| compound | symmetry | method | result |
|---|---|---|---|
| Ti8AgAuIn6 | I4/mmm | r²SCAN | cell volume V 588.9 Å³; number of formula units Z 2 |
| LiNiO6Cl | P312 | PET-MAD-S 1.6 (machine-learned potential) | conventional cell volume (Z = 1) 84.86 Å³; volume per atom 9.429 Å³ |
| MgCd5S6 | P31m | PBEsol | volume of the unit cell (12 atoms) 292.9 Å³; volume per atom 24.41 Å³ |
| YRhIr2Ga4 | R-3m | r²SCAN | cell volume V (hexagonal axes) 391.4 Å³; number of atoms in the cell 24 |
| SnSb4Se7 | P-3m1 | optB88-vdW | volume of the unit cell (12 atoms) 345.0 Å³; volume per atom 28.75 Å³ |
| RbPdO6Br | P312 | r2SCAN+D3(BJ)-ATM | cell volume V 137.4 Å³; number of atoms in the cell 9 |
| MnAuNbS4 | P3m1 | r2SCAN+rVV10 | unit cell volume 1421 Å³; number of formula units Z 11 |
| Y2Sc3N5 | I4/mmm | r²SCAN | cell volume V 257.0 Å³; number of atoms in the cell 20 |
| Bi24RhAs7S48 | P1 | r2SCAN+rVV10 | volume of the conventional unit cell (80 atoms) 2019 Å³ |
| SrMo2Ge2C | P4/mmm | r²SCAN | conventional cell volume 103.4 Å³; number of atoms in the cell 6 |
| PN3S2Cl4 | P21/m | r2SCAN+D4 | cell volume 421.4 Å³; number of atoms in the cell 20 |
| SrCa2Zn5Ga4 | C2 | r²SCAN | volume of the unit cell 462.7 Å³; number of formula units Z 2; volume per atom 19.28 Å³ |
| Pb2PtSe2 | P1 | r²SCAN | unit cell volume (20 atoms) 528.4 Å³ |
| Ta2NbVO10 | Pm | MACE-MPA-0 (machine-learned potential) | volume of the unit cell 195.2 Å³; number of formula units Z 1 |
| iron tetraphosphide | P21/c | r²SCAN | conventional cell volume 142.8 Å³; number of formula units Z 2 |
| GdPd3B | Pm-3m | HISS | cell volume 79.91 Å³; number of formula units Z 1; volume per atom 15.98 Å³ |
| Cs2Cu3Se3 | Cm | PBEsol | unit cell volume (Z = 2) 464.6 Å³ |
| Lu2Cu2O5 | Pna21 | r²SCAN | cell volume V (Z = 4) 448.9 Å³ |
| GdPt2HgIn6 | I4/mmm | r²SCAN | cell volume V 456.4 Å³; number of formula units Z 2 |
| CuBeGaCl6 | Cc | r²SCAN | cell volume 1203 Å³; number of atoms in the cell 36; volume per atom 33.42 Å³ |
| Ca3Sc3Si2TaO14 | P321 | PBEsol | volume of the unit cell (Z = 1) 297.0 Å³; volume per atom 12.91 Å³ |
| CsLiHgTe2 | Cmme | r²SCAN | cell volume V 741.9 Å³; number of atoms in the cell 20 |
| Mg3Cd3Zn2O8 | Pmm2 | r²SCAN | conventional cell volume 174.9 Å³; number of formula units Z 1 |
| NaMgScWO6 | R3 | r²SCAN | cell volume (hexagonal axes, Z = 3) 339.6 Å³ |
| ScNbMn2Si2 | P-62m | r²SCAN | volume of the unit cell 276.1 Å³; number of atoms in the cell 18; volume per atom 15.34 Å³ |
| Sr2NiP | Amm2 | SevenNet-0 (machine-learned potential) | volume of the unit cell (Z = 2) 209.7 Å³; volume per atom 26.22 Å³ |
| GeSi13 | R3m | r2SCAN+rVV10 | unit-cell volume (hexagonal axes) 849.4 Å³; number of atoms in the cell 42 |
| CoNi5 | P2/m | r²SCAN | cell volume 63.34 Å³; number of formula units Z 1 |
| CuNbTe2 | P21/m | rev-vdW-DF2 | unit-cell volume (Z = 2) 178.9 Å³ |
| Sc4PtGaO | Cmcm | r²SCAN | unit-cell volume 506.5 Å³; number of atoms in the cell 28 |
| Li2CoN | Immm | r²SCAN | conventional cell volume (8 atoms) 92.88 Å³; volume per atom 11.61 Å³ |
| Sr2Rh3Mg | R-3m | HSE06 | unit-cell volume (hexagonal axes, Z = 3) 358.9 Å³ |